First-principles data

Within DFT (LDA), VZr2N3 (I4/mmm) (remark: not the ground state; doubtful) is found to have a ΔE$_f$ of -1.83 eV atom⁻¹.